First-principles data

Calculations on Ba2Mg [P4/mmm] with r²SCAN yield a conventional cell volume (6 atoms) of 303.6 Å³. Calculations on BaHgSe₂ [No. 26] with GGA-PBEsol yield a conventional cell volume (16 atoms) of 484.0 Å³ and a volume per atom of 30.25 Å³. Calculations on Mg2Y2Cu2As3P [Cm] with HSE yield a conventional cell volume of 405.1 Å³, a number of formula units Z of 2 and a volume per atom of 20.26 Å³. With r²SCAN, we obtain for Cs2TlInF6 [C2/m] a conventional cell volume of 421.4 Å³ and a number of atoms in the cell of 20. With PET-MAD-S 1.6 (machine-learned potential), we obtain for La₃Si₇ [No. 65] a conventional cell volume (Z = 2) of 440.7 Å³. With r²SCAN, we obtain for BaZnSn [No. 194] a conventional cell volume (Z = 2) of 190.1 Å³. With r²SCAN, we obtain for ScAu₃ [No. 139] a conventional cell volume (8 atoms) of 143.7 Å³ and a volume per atom of 17.96 Å³. Calculations on chalcopyrite copper aluminum telluride with GGA-PBEsol yield a conventional cell volume (Z = 4) of 429.3 Å³ and a volume per atom of 26.83 Å³. Calculations on Al₂ScPd₂ [No. 12] with HSE yield a conventional cell volume (Z = 2) of 168.2 Å³ and a volume per atom of 16.82 Å³. With r²SCAN, we obtain for LaHfAs₂ [No. 166] a conventional cell volume (hexagonal axes, Z = 3) of 287.2 Å³ and a volume per atom of 23.93 Å³. Calculations on Ca₈In₂O₁₁ [No. 63] with r²SCANh yield a conventional cell volume of 1122 Å³ and a number of formula units Z of 4. Calculations on CaCdAsI [No. 25] with PBE+D4 yield a conventional cell volume (4 atoms) of 151.1 Å³. Calculations on EuAg₂Te₂ [No. 62] with PBE+U yield a conventional cell volume of 580.0 Å³, a number of formula units Z of 4 and a volume per atom of 29.00 Å³. With r²SCAN+U, we obtain for MgMn₂F₆ [No. 148] a conventional cell volume (hexagonal axes, 27 atoms) of 405.5 Å³ and a volume per atom of 15.02 Å³. With r²SCAN+U, we obtain for Fe₃O₂F₅ [No. 2] a conventional cell volume (Z = 2) of 225.2 Å³. Calculations on ScSbO₄ [No. 13] with GGA-PBEsol yield a conventional cell volume (12 atoms) of 139.7 Å³. Calculations on B1 sodium fluoride with AM05 yield a conventional cell volume of 102.7 Å³ and a number of atoms in the cell of 8. Calculations on ZrSi₅C₆ [No. 156] with PET-OMAD-S (machine-learned potential) yield a conventional cell volume (Z = 1) of 135.2 Å³. Calculations on MnInAl [No. 131] with GGA-PBEsol (remark: not the ground state) yield a conventional cell volume (Z = 2) of 107.6 Å³. With r²SCAN+rVV10, we obtain for Li4CdSi2Te3Se4 [C2] a conventional cell volume (Z = 2) of 722.7 Å³. With GGA-PBEsol, we obtain for Ni6Be5Si4 [P-3m1] a conventional cell volume (Z = 1) of 160.3 Å³. With r²SCAN+rVV10, we obtain for PdSbTe [P213] a conventional cell volume of 285.4 Å³ and a number of formula units Z of 4. With mBEEF, we obtain for Sr₂YInTe₄ [No. 10] a conventional cell volume (Z = 1) of 287.7 Å³ and a volume per atom of 35.97 Å³. Calculations on Mo2GaC [C2/m] with GGA-PBEsol (remark: doubtful: it relaxed to a cell whose proportions differ from the given one's by over 8%) yield a conventional cell volume of 105.8 Å³ and a number of formula units Z of 2.